Calculated properties

hexagonal TiWAl (P63/mmc, No. 194)
functional: PBEsol
volume of the unit cell (Z = 2): 91.72 Å³

monoclinic CuNi4O8 (Cm, No. 8)
functional: r²SCAN
volume of the unit cell: 245.7 Å³
number of formula units Z: 2

tetragonal ScPb2BiO6 (P4/mmm, No. 123)
functional: PBEsol
volume of the unit cell (Z = 1): 141.7 Å³
volume per atom: 14.17 Å³

tetragonal Ti2CrIr (P4/mmm, No. 123)
functional: optPBE-vdW
volume of the unit cell: 57.78 Å³
number of atoms in the cell: 4
volume per atom: 14.45 Å³

tetragonal ScAlPAs (I41md, No. 109)
functional: PET-MAD-S 1.6 (machine-learned potential)
volume of the unit cell (Z = 4): 299.4 Å³

GaAs (P63/mmc)
functional: r2SCAN-L
volume of the unit cell (Z = 2): 77.23 Å³

tetragonal PtTl2 (I4/mcm, No. 140)
functional: r2SCAN+rVV10
volume of the unit cell (Z = 4): 264.5 Å³
volume per atom: 22.04 Å³

triclinic C14H12Cl2F3NO5 (P1, No. 1)
functional: r2SCAN+rVV10
volume of the unit cell: 765.9 Å³
number of formula units Z: 2
volume per atom: 10.35 Å³

2H-copper gallium oxide
functional: PBE
volume of the unit cell (8 atoms): 90.89 Å³

tetragonal Ba2BiCoO6 (I4/mmm, No. 139)
functional: r2SCAN+U
volume of the unit cell (Z = 2): 282.6 Å³

tetragonal La3YSb4Te4 (P4mm, No. 99)
functional: r2SCAN+rVV10
volume of the unit cell (12 atoms): 364.1 Å³

orthorhombic Mn2Co3Ni3 (Pmm2, No. 25)
functional: PBEsol
volume of the unit cell (Z = 1): 83.22 Å³

orthorhombic CoRh (Amm2, No. 38)
functional: MACE-MPA-0 (machine-learned potential)
volume of the unit cell: 153.2 Å³
number of atoms in the cell: 12
volume per atom: 12.76 Å³

tetragonal Co4PtZn4 (I4/mmm, No. 139)
functional: r²SCAN
volume of the unit cell (18 atoms): 227.0 Å³

BaCaSn2O6 (P4/mmm)
functional: rigid-ion Morse (force field)
volume of the unit cell: 134.8 Å³
number of atoms in the cell: 10
volume per atom: 13.48 Å³

hexagonal Sc4C2SbP (P-6m2, No. 187)
functional: r²SCAN
volume of the unit cell: 135.6 Å³
number of formula units Z: 1
volume per atom: 16.95 Å³